DFT results

1. trigonal Li2CuB [P-3m1, #164]: GGA-PBE volume of the conventional unit cell 102.2 Å³, number of formula units Z 2